Simulation summary

BeRh$_3$Ce$_2$ [R$\bar{3}$m] | r2SCAN | Rh–Be nearest-neighbor distance 2.47 Å | Ce–Rh nearest-neighbor distance 2.78 Å
UFr$_2$Se$_3$ [Cmcm] | r2SCAN+rVV10 | conduction-band effective mass 8.70 m0
Rh2O3(II)-type gallium(III) oxide, hole transport | r2SCAN + SOC | S (600 K, doping 1e+18 cm⁻³) 885 μV K⁻¹ | S (600 K, doping 1e+19 cm⁻³) 687 μV K⁻¹ | S (600 K, doping 1e+20 cm⁻³) 488 μV K⁻¹ | S (600 K, doping 1e+21 cm⁻³) 291 μV K⁻¹
Ga$_7$P$_3$As$_2$Sb$_2$ [R3m], +2.4% shear, axes [11$\bar{2}$0] and [0001] | HISS | theoretical band gap 0.68 eV